According to a learned potential, a-Y13.5Si12.7Al11.2O62.5 has a density of 3.615 g cm⁻³, a number density of atoms of 76.114 atoms/nm³ and an average cation coordination number of 5.025.